DFT results

## LuAgMgS3 (space group P3m1, #156)
r2SCAN results
cell volume V: 378.4 Å³
number of atoms in the cell: 18

## Mg2La3In (space group Cmmm)
PET-OMat-S (machine-learned potential) results
cell volume V (12 atoms): 373.3 Å³
volume per atom: 31.10 Å³

## InSbS2 (space group Pc, #7)
r2SCAN results
cell volume V (8 atoms): 223.5 Å³

## VO(AsO4) (space group P4/n, #85)
r2SCAN+rVV10 results
cell volume V: 160.3 Å³
number of atoms in the cell: 14

## K3TeF (space group Pm-3m, #221)
AM05 results
cell volume V (5 atoms): 146.2 Å³

## Mg23SnW8O48 (space group P1)
r2SCANh results
cell volume V: 823.2 Å³
number of formula units Z: 1

## Mo2ReSSe5 (space group Cm)
HSE06+D3(BJ) results
cell volume V: 327.9 Å³
number of atoms in the cell: 18

## SnAu2Sb (space group Pm, #6)
SevenNet-0 (machine-learned potential) results
cell volume V (Z = 1): 92.57 Å³

## InSbSeTe2 (space group Imm2)
PET-MAD-S 1.6 (machine-learned potential) results
cell volume V (Z = 4): 591.9 Å³

## Ru5Co2Ni5 (space group C2/m, #12)
PET-OMat-S (machine-learned potential) results
cell volume V: 288.6 Å³
number of atoms in the cell: 24
volume per atom: 12.03 Å³

## BaPtCu4 (space group P-6m2, #187)
PET-OMAD-S (machine-learned potential) results
cell volume V (Z = 1): 100.5 Å³

## Cd2Zn4S5Te (space group P3, #143)
HSE06 results
cell volume V (12 atoms): 276.6 Å³